## tetragonal In2SiTe [I-42d], for T = 600 K
r2SCAN+rVV10 results
median MFP of heat-carrying phonons: 44 nm
median group speed of heat-conducting phonon modes: 1.7 km s⁻¹
median heat-carrier lifetime: 24 ps